Calculated properties

BEEF-vdW run on Ba2YGaTe5 in Cmc21 finished: formation energy from the elements = -1.3 eV per atom
DFT-HSE06 run on PdIn10S10 in Pbam, orthorhombic finished: computed Eg = 0.3 eV